Simulation summary

Calculations on C₈O₄Te₂ in #58 (+3% biaxial strain in the (001) plane) with DSH yield a calculated direct band gap of 2.907 eV.
With HSE06, we obtain for a (112̄0)-oriented Rb₂KRhCl₆ surface in #164 (10.5 Å film) a calculated direct band gap of 3.243 eV.
With M06-HF, we obtain for C₆H₄ClNO in #4 (at 0.5 GPa) a calculated direct band gap of 9.143 eV.
Calculations on SnCd₄S₃Se₂ in #12 with r²SCAN (remark: doubtful: the gap is so narrow that the bands may be crossed or inverted) yield a calculated direct band gap of 1.403 eV.
With HSE06+D3, we obtain for a sheet of TiCl2 in C2/m (1 layer) a calculated direct band gap of 1.108 eV.
With r²SCAN, we obtain for CsInBr₃ in #44 (-1.5% biaxial strain in the (001) plane) a calculated direct band gap of 3.090 eV.
Calculations on the (010) surface of CdSn5Se6 in C2/m (18.8 Å film) with HISS yield a calculated direct band gap of 0.429 eV.
Calculations on Ba₄SbTe₂Br in #139 with MS-B86bl yield a calculated direct band gap of 1.073 eV.
Calculations on MgZn3S2Te2 in R3m (on the lattice of CdZn3S2Te2) with SCAN0 yield a calculated direct band gap of 2.288 eV.
With PBEsol, we obtain for RaSr2S3 in P-3m1 a calculated direct band gap of 2.447 eV.
With rVV10, we obtain for C₄H₆AuF₆N₂P in #205 (+2% uniaxial strain along [110]) (remark: doubtful: the cells may differ in a second way, such as a distortion that only some of them made, so their differences needn't come from the stated change) a calculated direct band gap of 4.473 eV.
With ωB97X, we obtain for C24H15F6O8PSe8 in P-1 (remark: doubtful) a calculated direct band gap of 3.293 eV.
With LDA, we obtain for LuAs₂O₄Cl in #123 a calculated direct band gap of 1.381 eV.
With HSE06@PBE, we obtain for ordered Ga₀.₈Al₀.₂As in #82 (+0.5% biaxial strain in the (001) plane) a calculated direct band gap of 1.447 eV. In the lab, Ga0.8Al0.2As (alloy, F-43m) shows a band gap of 1.7 eV (film, host layers of quantum well solar cell).
With LDA, we obtain for C₄Cl₆ in #12 a calculated direct band gap of 4.300 eV.
With HSE06, we obtain for Ag₂CdGeTe₄ in #121 a calculated direct band gap of 0.570 eV.